Simulation summary

crystal	space group	theory	result
tetragonal ordered Ge0.5Si0.5O2	No. 113	LAK	cell volume (12 atoms) 104.3 Å³; volume per atom 8.695 Å³
tetragonal Ag5FBr4	No. 139	PBEsol	cell volume (Z = 2) 451.1 Å³
monoclinic CoPtCu5	No. 8	MACE-MPA-0 (machine-learned potential)	cell volume 176.5 Å³; number of formula units Z 2
cubic CaSiO3 perovskite	Pm-3m	r²SCAN	cell volume 45.53 Å³; number of formula units Z 1
tetragonal TiVPd8	No. 83	HSE06	cell volume (Z = 1) 149.0 Å³
cubic Mg3Ga	No. 221	r²SCAN	cell volume 80.28 Å³; number of formula units Z 1
orthorhombic Ti3GaO	No. 63	MACE-MPA-0 (machine-learned potential)	cell volume (20 atoms) 271.5 Å³
Ta3Sb	Pm-3n	PBEsol	cell volume (Z = 2) 143.8 Å³
Mg4STe2Se	Pm	HSE06	cell volume 230.8 Å³; number of formula units Z 1; volume per atom 28.85 Å³
orthorhombic LaTiO3	No. 62	r²SCAN	cell volume 248.8 Å³; number of atoms in the cell 20
Sc2Pb	I4/mmm	r²SCAN	cell volume (12 atoms) 296.2 Å³
A-site-ordered perovskite BaLaCo2O6	-	r2SCAN+U	cell volume 119.7 Å³; number of atoms in the cell 10
orthorhombic Sr2AuN	No. 63	r²SCAN	cell volume 375.8 Å³; number of formula units Z 4
cubic CaPdGe	No. 198	r²SCAN	cell volume 269.6 Å³; number of atoms in the cell 12
hexagonal TiIrGe	No. 187	SevenNet-0 (machine-learned potential)	cell volume (Z = 1) 45.47 Å³
rhombohedral CuTaO3	No. 167	r²SCAN	cell volume (hexagonal axes) 330.0 Å³; number of atoms in the cell 30; volume per atom 11.00 Å³